sodium tetrafluoroaluminate (NaAlF<sub>4</sub>) (#63), free holes | r2SCAN+SOC | Seebeck coefficient at 900 K and a carrier concentration of 1e+18 cm⁻³ 847 μV/K | Seebeck coefficient at 900 K and a carrier concentration of 1e+19 cm⁻³ 649 μV/K | Seebeck coefficient at 900 K and a carrier concentration of 1e+20 cm⁻³ 450 μV/K | Seebeck coefficient at 900 K and a carrier concentration of 1e+21 cm⁻³ 252 μV/K
sulvanite NbCu<sub>3</sub>Te<sub>4</sub> (#215), electron self-trapping | r2SCAN+rVV10 (remark: no self-trapped carrier was found) | trapping energy 0.00 eV
RuNiBi<sub>2</sub>O<sub>8</sub> (#65) | r2SCAN+U | atomic volume 12.2 Å³ per atom
ScTaS4 (C2/m) | r2SCAN+rVV10 | distance between the nearest tantalum and sulfur atoms 2.42 Å | distance between the nearest scandium and sulfur atoms 2.54 Å
Sc2AgCu (Cmcm) | r2SCAN meta-GGA | ΔE<sub>f</sub> -0.27 eV atom⁻¹
Cu<sub>12</sub>Ni<sub>5</sub>Sr<sub>2</sub> (#166) | r2SCAN meta-GGA | net magnetization 0.05 μB per atom
VSe (R-3m), double counting: following, bands: r2scan, kelvin: 600 | r2SCAN+DMFT at 600 K, paramagnetic | PM-phase electronic gap within DMFT 1.6 eV | largest long-lived local moment along one axis in paramagnetic DMFT 2.96 μ_B | largest unscreened (instantaneous) local moment along one axis within DMFT 3.06 μ_B
strontium nickelate (SrNiO<sub>3</sub>) (#186) | r2SCAN and r2SCAN+U (remark: signs depend on the cell's orientation) | linear EO (Pockels) coefficient r<sub>33</sub> 3.58 pm/V | linear EO (Pockels) coefficient r<sub>13</sub> 3.24 pm/V | linear EO (Pockels) coefficient r<sub>51</sub> 0.60 pm/V
FeMgSr<sub>2</sub>O<sub>6</sub> (#225) | r2SCAN+U | highest ν<sub>NQR</sub>(O) 1.34 MHz
calcium gallate (CaGa<sub>2</sub>O<sub>4</sub>) (#57) | r2SCAN meta-GGA | electron band mass 0.33 m₀
BaNb2O6 (Pbcn) | HSE06 hybrid DFT | net magnetization 0.00 μB per atom
Ga<sub>4</sub>Cu<sub>2</sub>PdBa (#166) | r2SCAN meta-GGA | elastic modulus c<sub>11</sub> 135 GPa | elastic modulus c<sub>12</sub> 57.2 GPa | elastic modulus c<sub>13</sub> 40.1 GPa | elastic modulus c<sub>33</sub> 117 GPa | elastic modulus c<sub>44</sub> 36.0 GPa | elastic modulus c<sub>14</sub> -22.0 GPa
VMgSiO<sub>4</sub> (#74) | r2SCAN+U | atomic volume 9.9 Å³ per atom
vanadium pentachloride (VCl<sub>5</sub>) (#2) | r2SCAN+rVV10 | c<sub>v</sub> at 298 K 0.596 J g⁻¹ K⁻¹
Zn<sub>5</sub>HfY<sub>4</sub> (#123) | r2SCAN meta-GGA | mean interband ε″ (800–2500 nm) 19
cubic pyrochlore yttrium pyrogermanate | r2SCAN meta-GGA | avg. Bader charge (Y) 2.25 e | avg. Bader charge (Ge) 2.55 e | avg. Bader charge (O) -1.37 e
AlInCu<sub>2</sub>Ni<sub>2</sub>Hf<sub>2</sub> (#115) | r2SCAN meta-GGA | highest ν<sub>NQR</sub>(Al) 0.136 MHz
C<sub>10</sub>H<sub>24</sub>Cu<sub>2</sub>N<sub>4</sub>O<sub>8</sub> (#2) | rVV10 (remark: not the ground state; doubtful: two programs disagree under rVV10) | electron band mass 5.08 m₀
Pt<sub>2</sub>PdCa<sub>5</sub> (#140) | r2SCAN meta-GGA | ΔE<sub>f</sub> -0.78 eV atom⁻¹
CaMn3Cl8 (R-3m), at 300 K | r2SCAN+U+rVV10 | phononic part of the thermal conductivity 2.4 W/mK | monoisotopic lattice thermal conductivity 2.4 W/mK | lattice thermal conductivity of a polycrystal with 100 nm grains 1.9 W/mK | lattice contribution to the thermal diffusivity 1.5 mm²/s | volumetric heat capacity at constant volume 1.62 MJ/(m³ K) | heat-capacity-weighted anharmonic phonon linewidth as a percentage of frequency 3.5
LiFeHfSnO6 (R3) | PET-OMat-S (machine-learned potential) (remark: not the ground state) | atomic volume 11.6 Å³ per atom
(3 2 0)-oriented CdHgTe<sub>2</sub> surface (#33) | r2SCAN+rVV10 | surface energy γ 0.27 J/m^2
NiRhSi<sub>4</sub> (#166) | PET-OMAD-S (machine-learned potential) (remark: without LO-TO splitting) | highest optical phonon frequency at Γ 391 cm⁻¹
Ag<sub>4</sub>Mg<sub>8</sub>Ba (#139) | r2SCAN meta-GGA | minimum Ag–Ag interatomic distance 2.84 Å | distance between the nearest magnesium and silver atoms 2.90 Å | minimum Mg–Mg interatomic distance 3.02 Å | distance between the nearest barium and magnesium atoms 3.52 Å
In<sub>0.6875</sub>Al<sub>0.3125</sub>As<sub>0.6875</sub>P<sub>0.3125</sub>/InGaP (62.5% In) heterojunction on a (110) InP substrate | HSE06+SOC | conduction band offset (In<sub>0.625</sub>Ga<sub>0.375</sub>P relative to In<sub>0.6875</sub>Al<sub>0.3125</sub>As<sub>0.6875</sub>P<sub>0.3125</sub>) -0.166 eV | valence band offset (In<sub>0.6875</sub>Al<sub>0.3125</sub>As<sub>0.6875</sub>P<sub>0.3125</sub> relative to In<sub>0.625</sub>Ga<sub>0.375</sub>P) 0.0623 eV | theoretical energy gap of In<sub>0.6875</sub>Al<sub>0.3125</sub>As<sub>0.6875</sub>P<sub>0.3125</sub> 1.31 eV | theoretical energy gap of In<sub>0.625</sub>Ga<sub>0.375</sub>P 1.20 eV
AlInBeSe<sub>4</sub> (#82) | r2SCAN meta-GGA | direction-averaged hole mass m<sub>h</sub> (harmonic mean) 0.427 m₀
NbNaKOF<sub>5</sub> (#33), temp. 300 K | r2SCAN meta-GGA | phononic part of the thermal conductivity 0.87 W/mK | monoisotopic lattice thermal conductivity 0.87 W/mK | lattice thermal conductivity of a polycrystal with 100 nm grains 0.81 W/mK | lattice contribution to the thermal diffusivity 0.39 mm²/s | volumetric heat capacity at constant volume 2.22 MJ/(m³ K) | heat-capacity-weighted anharmonic phonon linewidth as a percentage of frequency 7.2
Ba<sub>4</sub>PNI<sub>2</sub> (#10) | r2SCAN+rVV10 | VB1–VB2 splitting 0.06 eV
AlMg<sub>2</sub>NaSeS<sub>3</sub> (#8), +2% equibiaxial strain in (010) | mTASK | electron band mass 0.46 m₀
Sr2ZnO3 (C2/c) | r2SCAN shifted to the HSE06 gap | absorption threshold for vertical transitions at α = 1 μm⁻¹ 4.26 eV | theoretical onset–gap separation (E<sub>onset</sub> − E<sub>gap</sub>) 0.10 eV | absorption threshold for vertical transitions at α = 10 μm⁻¹ 5.35 eV | direct-transition absorption coefficient α(589 nm) 0.00 per μm | theoretical maximum power conversion efficiency of a 0.5 μm thick solar cell from direct absorption 0.0 %
amorphous In40Ga26Sn23Zn11 oxide | r2SCAN with HSE06's shift (remark: a learned potential made the glass) | refractive index n at λ = 633 nm 2.050
Au<sub>4</sub>Pt<sub>3</sub>La<sub>2</sub> (#69) | r2SCAN meta-GGA | Au 5d PDOS per atom integrated over occupied states 9.6 | centroid of the occupied Au 5d PDOS (E<sub>F</sub> = 0) -4.61 eV